We ran r²SCAN with HSE06 band edges on the V(Ga) defect in chalcopyrite Ga0.5Al0.5As and found that its transition level above valence band (-1/-2) is 0.79 eV, its transition level below conduction band (-1/-2) is 1.29 eV, its transition level above valence band (-2/-3) is 1.22 eV and its transition level below conduction band (-2/-3) is 0.85 eV. When the Mg(Hf) defect in monoclinic hafnium oxide is calculated with HSE06, the transition level above valence band (0/-2) is 1.32 eV and the transition level below conduction band (0/-2) is 4.37 eV. We ran r2SCAN on the P(N)–Mg(Ga) pair in α-gallium nitride (remark: Mg_Ga–P_N can rearrange into a lower defect) and found that its transition level above valence band (0/-1) is 0.66 eV. We ran r²SCAN with HSE06 band edges on the V(O) defect in CaAg2O4 (I4_1/a) and found that its transition level above valence band (+2/+1) is 0.72 eV, its transition level below conduction band (+2/+1) is 1.76 eV, its transition level above valence band (+1/0) is 1.29 eV, its transition level below conduction band (+1/0) is 1.19 eV, its transition level above valence band (0/-1) is 2.28 eV and its transition level below conduction band (0/-1) is 0.20 eV.